DFT results

Ag-Au-In-Sn compound AgAu4InSn2 (Pmm2, #25) by GGA-PBEsol (remark: doubtful) -> cell parameter along the b axis 6.293 Å